[r2SCAN+U+rVV10] V(C4O4)(OH)·3H2O in P-1, No. 2: energy above hull = 134 meV/atom, density = 2.06 g/cm³